Simulation summary

[HSE] barium copper manganese chloride BaCu2MnCl8 (C2/m): maximum absolute local magnetic moment on Mn (atomic-sphere integration) = 4.40 μB, maximum absolute local magnetic moment on Cu (atomic-sphere integration) = 0.66 μB
[HSE] zinc chromium oxide Zn2Cr3O8 (P-1): maximum absolute local magnetic moment on Cr (atomic-sphere integration) = 1.75 μB